First-principles data

At the MACE-MPA-0+D3(BJ) (machine-learned potential) level, MgZn4O5 [No. 139] shows a unit cell volume (20 atoms) of 197.1 Å³.

At the r²SCAN level, CaNiO [No. 131] shows a unit cell volume (Z = 2) of 86.34 Å³.

According to r²SCAN, LaSc8 [No. 139] has a unit cell volume of 474.3 Å³ and a number of formula units Z of 2.

At the HSE06 level, Hf3Pb [Pm-3m] shows a unit cell volume of 89.43 Å³ and a number of atoms in the cell of 4.

At the GGA-PBEsol level, MoCoAl2 [No. 123] shows a unit cell volume of 52.60 Å³ and a number of atoms in the cell of 4.

At the LDA level, CsPbBr3 [R-3c] shows a unit cell volume (hexagonal axes) of 1119 Å³ and a number of atoms in the cell of 30.

At the r²SCAN level, La4NiB14 [P4/mnc] shows a unit cell volume (Z = 2) of 443.5 Å³ and a volume per atom of 11.67 Å³.

At the SG4 level, MgZrIrAl [No. 216] shows a unit cell volume of 261.5 Å³ and a number of atoms in the cell of 16.

According to r²SCAN+rVV10, NaNpBr5 [No. 15] has a unit cell volume of 939.7 Å³, a number of atoms in the cell of 28 and a volume per atom of 33.56 Å³.

According to GGA-PBEsol, cinnabar-type mercury(II) selenide has a unit cell volume of 151.9 Å³ and a number of formula units Z of 3.

According to r²SCAN+rVV10, PdSBr [No. 12] has a unit cell volume (12 atoms) of 274.1 Å³.

According to r²SCAN, BaSi2B2O8 [P321] has a unit cell volume (13 atoms) of 157.8 Å³.

At the SevenNet-0 (machine-learned potential) level, CoNiSi4 [No. 123] shows a unit cell volume of 78.55 Å³ and a number of atoms in the cell of 6.

At the GGA-PBEsol level, rocksalt baria shows a unit cell volume (Z = 4) of 165.4 Å³ and a volume per atom of 20.67 Å³.

At the GGA-PBEsol level, MnMo2Al3 [No. 65] (remark: not the ground state) shows a unit cell volume (12 atoms) of 170.6 Å³.

At the EAM (force field) level, MgPt [No. 198] shows a unit cell volume of 143.8 Å³ and a number of atoms in the cell of 8.

At the r²SCAN+U level, MgMn2V4O12 [No. 5] shows a unit cell volume (Z = 2) of 498.9 Å³.

At the GGA-PBE level, RuAuAg2 [No. 25] shows a unit cell volume of 66.96 Å³, a number of formula units Z of 1 and a volume per atom of 16.74 Å³.

At the r²SCAN level, Y2ScC4S [No. 71] shows a unit cell volume of 242.4 Å³, a number of atoms in the cell of 16 and a volume per atom of 15.15 Å³.

At the GGA-PBE level, SiSH2 [No. 123] shows a unit cell volume (4 atoms) of 50.16 Å³ and a volume per atom of 12.54 Å³.

According to B1WC, RbLiWO4 [No. 173] has a unit cell volume (Z = 2) of 255.7 Å³ and a volume per atom of 18.26 Å³.

According to LDA, zincblende boron monophosphide [No. 216] has a unit cell volume (Z = 4) of 90.58 Å³.

At the MACE-MPA-0 (machine-learned potential) level, CdZnSn4O10 [No. 38] shows a unit cell volume of 451.2 Å³, a number of formula units Z of 2 and a volume per atom of 14.10 Å³.

At the SevenNet-0 (machine-learned potential) level, BaSr2Nb3O9 [No. 164] shows a unit cell volume of 208.5 Å³ and a number of atoms in the cell of 15.